First-principles data

With r2SCAN+rVV10, we obtain for CsKCeBr6 (space group P-31c) a computed band gap of 1.50 eV.

With r2SCAN+U, at the ground state's structure, we obtain for Lu6Ge4O17 (space group P2/c) an estimated depth of Ce³⁺'s 5d level below the conduction band of -0.18 eV.

With DFT-r2SCAN, we obtain for CuSb2 (space group Pnnm) an absorption of a small sphere in water (400 to 700 nm) of 12 μm²/μm³ and an absorption of a small sphere in water (700 to 1350 nm) of 2.9 μm²/μm³.

With DFT-r2SCAN, we obtain for Heusler YbAu2In an interband ε2 (3 eV) of 3.0 and an interband ε2 (5 eV) of 6.9.

With r2SCAN+D3(BJ)-ATM, we obtain for InSb3STe3Se2 (space group #8) a volume of 29.9 Å³ per atom.

Calculations on CsSrCO3F (space group #187) with DFT-r2SCAN yield a static dielectric constant of 6.6.

With DFT-r2SCAN, we obtain for YZrNi4Ga2 (space group #187) a colour CIELAB (L*) of 75, a colour CIELAB (a*) of 0.00, a colour CIELAB (b*) of 2 and a colour CIELAB (C*) of 2.

With DFT-r2SCAN, we obtain for Nb2W6Mo3 (space group #12) a shear modulus of 126 GPa, a Young's modulus of 328 GPa, a Poisson ratio of 0.30, a density of 14.7 g/cm³, a hydrostatic bulk modulus of 277 GPa and a universal anisotropy index of 0.16.